We ran optB86b-vdW on cubic molybdenum diphosphide (MoP2) (#205) (remark: doubtful: it includes the strain energy of another functional's geometry) and found that its ΔE relative to Cmc21 is 793.1 meV atom⁻¹.